Calculated properties

Li2P3 (space group C2/m)
functional: DFT (r2SCAN)
computed least direct gap: 1.13 eV

LiAm2O3 (space group Immm, No. 71)
functional: DFT (r2SCAN)
reflectance (450 nm): 11 %
reflectance (550 nm): 16 %
reflectance (633 nm): 20 %
reflectance (650 nm): 20 %